At the r2SCAN shifted to the HSE06 gap with spin–orbit coupling level, SnPbRb2Cl6 [P21/c] shows a n_a(589 nm) of 2.17, a n_b(589 nm) of 2.19 and a n(589 nm, E ⊥ ab) of 2.20.
At the r2SCAN shifted to the HSE06 gap level, Eu(SO4)(OH) [P21/c] shows a refractive index at 589 nm at 3° to the c axis of 1.85, a n(589 nm) nearly ⊥ bc of 1.88 and a n_b(589 nm) of 1.89.
According to r2SCAN+rVV10 shifted to the HSE06 gap, C3H9Cl4SSb [C2/c] has a refractive index at 589 nm at 25° to the c axis of 1.89, a n_b(589 nm) of 1.95 and a principal refractive index at 589 nm (26° from a) of 2.02.
According to r2SCAN shifted to the HSE06 gap, Tl2CaF8 [C2/m] has a refractive index at 589 nm at 35° to the c axis of 1.56, a n_b(589 nm) of 1.57 and a principal refractive index at 589 nm (21° from a) of 1.62.
At the r2SCAN+rVV10 shifted to the HSE06 gap level, tetragonal TlSe [I4/mcm] shows an ordinary-ray index of refraction at a wavelength of 589 nm of 3.79 and a refractive index along the c axis at 589 nm of 4.28.
According to r2SCAN+U+rVV10 shifted to the HSE06 gap, CsNaFe2I8 [P-3] has an ordinary-ray index of refraction at a wavelength of 589 nm of 2.38 and a refractive index along the c axis at 589 nm of 2.37.
According to r2SCAN+U shifted to the HSE06 gap, Mn3O4F2 [P21/c] has a n_b(589 nm) of 3.01, a principal refractive index at 589 nm (30° from a) of 3.20 and a refractive index at 589 nm at 53° to the c axis of 5.61.
According to r2SCAN shifted to the HSE06 gap, La2CuP2O [C2/m] has a n_b(589 nm) of 3.15, a refractive index at 589 nm normal to the bc plane of 3.07 and a refractive index along the c axis at 589 nm of 3.70.
According to r2SCAN+U shifted to the HSE06 gap, CoV3O8 [Iba2] has a n_a(589 nm) of 2.33, a n_b(589 nm) of 2.24 and a refractive index along the c axis at 589 nm of 2.35.
At the r2SCAN+rVV10 shifted to the HSE06 gap level, RbPu2Br6 [P-31m] shows an ordinary-ray index of refraction at a wavelength of 589 nm of 1.85 and a refractive index along the c axis at 589 nm of 1.93.
At the r2SCAN shifted to the HSE06 gap level, PdRbF4 [C2/c] shows a refractive index at 589 nm normal to the bc plane of 1.77, a refractive index along the c axis at 589 nm of 2.05 and a n_b(589 nm) of 2.06.
At the r2SCAN+rVV10 shifted to the HSE06 gap level, C3H5ClCu2N4S [C2/c] shows a n_b(589 nm) of 1.85, a refractive index at 589 nm at 32° to the c axis of 1.95 and a principal refractive index at 589 nm (45° from a) of 2.00.
At the r2SCAN shifted to the HSE06 gap with spin–orbit coupling level, TlFrTe2 [I4/mcm] shows an ordinary-ray index of refraction at a wavelength of 589 nm of 2.93 and a refractive index along the c axis at 589 nm of 3.82.
According to r2SCAN+rVV10 shifted to the HSE06 gap, K2NbCl4F2 [C2/m] has a principal refractive index at 589 nm (7° from a) of 1.66, a n_b(589 nm) of 1.78 and a refractive index at 589 nm nearly normal to the ab plane of 1.79.
According to r2SCAN+U+rVV10 shifted to the HSE06 gap, C2H9CoNO7P2 [P-1] has a refractive index at 589 nm at 43° to the c axis of 1.64, a refractive index at 589 nm in a direction 25° from the b axis of 1.66 and a principal refractive index at 589 nm (12° from a) of 1.67.
At the r2SCAN shifted to the HSE06 gap level, Be2K2Si3O9 [P21/c] shows a n_b(589 nm) of 1.55, a refractive index at 589 nm at 6° to the c axis of 1.55 and a n(589 nm) nearly ⊥ bc of 1.56.
According to r2SCAN+U shifted to the HSE06 gap, FeY2LiO6 [R-3] has an ordinary-ray index of refraction at a wavelength of 589 nm of 2.74 and a refractive index along the c axis at 589 nm of 2.76.
At the r2SCAN+rVV10 shifted to the HSE06 gap level, AcPbO2Cl [I4mm] shows an ordinary-ray index of refraction at a wavelength of 589 nm of 2.15 and a refractive index along the c axis at 589 nm of 2.12.
At the r2SCAN+U shifted to the HSE06 gap level, AgWP2O8 [C2/m] shows a principal refractive index at 589 nm (22° from a) of 1.92, a refractive index at 589 nm in a direction 22° from the b axis of 1.99 and a refractive index at 589 nm at 25° to the c axis of 2.01.
According to r2SCAN shifted to the HSE06 gap, CdPbCaO2Cl2 [Cm] has a n(589 nm) nearly ⊥ bc of 2.00, a refractive index at 589 nm at 9° to the c axis of 2.04 and a n_b(589 nm) of 2.05.
According to r2SCAN+U shifted to the HSE06 gap, CoNiO3 [P-1] has a principal refractive index at 589 nm (45° from a) of 3.47, a principal refractive index at 589 nm (48° from a) of 4.16 and a refractive index at 589 nm at 21° to the c axis of 4.69.
According to r2SCAN shifted to the HSE06 gap, HfNa6F12 [P-1] has a refractive index at 589 nm at 44° to the c axis of 1.40, a principal refractive index at 589 nm (46° from a) of 1.54 and a refractive index at 589 nm in a direction 37° from the b axis of 3.71.
At the r2SCAN+rVV10 shifted to the HSE06 gap level, C18H16 [C2/c] shows a principal refractive index at 589 nm (38° from a) of 1.88, a n_b(589 nm) of 2.14 and a refractive index at 589 nm at 34° to the c axis of 2.21.
According to r2SCAN shifted to the HSE06 gap with spin–orbit coupling, PbRbSb [P63mc] has an ordinary-ray index of refraction at a wavelength of 589 nm of 4.00 and a refractive index along the c axis at 589 nm of 2.85.
At the r2SCAN shifted to the HSE06 gap level, SrBO3H [P21/c] shows a refractive index at 589 nm at 30° to the c axis of 1.57, a n_b(589 nm) of 1.64 and a principal refractive index at 589 nm (53° from a) of 1.65.
According to r2SCAN+rVV10 shifted to the HSE06 gap, ReTl2Br2F4 [C2/m] has a refractive index at 589 nm at 24° to the c axis of 1.93, a n_b(589 nm) of 2.01 and a principal refractive index at 589 nm (21° from a) of 2.19.
According to r2SCAN+U shifted to the HSE06 gap, CuNi2P2O8 [P21/c] has a refractive index at 589 nm at 21° to the c axis of 1.72, a principal refractive index at 589 nm (15° from a) of 1.81 and a n_b(589 nm) of 1.83.
At the r2SCAN+U+rVV10 shifted to the HSE06 gap level, MnO2 [P63mc] shows an ordinary-ray index of refraction at a wavelength of 589 nm of 2.82 and a refractive index along the c axis at 589 nm of 2.23. Measurements on MnO2 (phase not stated) find a refractive index of 2.4.
According to r2SCAN+rVV10 shifted to the HSE06 gap, Hg3S2I2 [Imma] has a n_a(589 nm) of 2.67, a n_b(589 nm) of 2.64 and a refractive index along the c axis at 589 nm of 2.63.
At the r2SCAN shifted to the HSE06 gap level, MgCaBaF6 [P-31c] shows an ordinary-ray index of refraction at a wavelength of 589 nm of 1.42 and a refractive index along the c axis at 589 nm of 1.41.
At the r2SCAN shifted to the HSE06 gap level, GeS [P212121] shows a n_a(589 nm) of 3.41, a n_b(589 nm) of 3.50 and a refractive index along the c axis at 589 nm of 3.54. Experiment gives GeS (Pnma) a refractive index of 3.267 (at 589 nm) and a refractive index of 3.48 (at 589 nm).
According to r2SCAN+rVV10 shifted to the HSE06 gap, SrCaY4S8 [R3m] has an ordinary-ray index of refraction at a wavelength of 589 nm of 2.28 and a refractive index along the c axis at 589 nm of 2.24.